First-principles data

Crystal  Functional  Result
monoclinic PbTi₃O₇(101)/rhombohedral NaYS₂(0001) junction, coincidence cell 2  r2SCAN+rVV10  separation work 0.752 J/m^2; minimum interfacial distance 2.10 Å; interface dipole 2.19 eV
cubic VN(100)/tetragonal TiGa₃(001) junction  r2SCAN+rVV10  separation work 2.44 J/m^2; minimum interfacial distance 1.98 Å; V_CPD -0.78 eV
β-Lu₂Si₂O₇(010)/tetragonal GeO₂(100) junction, coincidence cell 2  r2SCAN+rVV10  separation work 0.491 J/m^2; minimum interfacial distance 2.34 Å; interface dipole -0.519 eV
cubic SnTe(110)/cubic ZnS(110) junction  r2SCAN+rVV10  separation work 0.296 J/m^2; minimum interfacial distance 2.75 Å; interface dipole -0.439 eV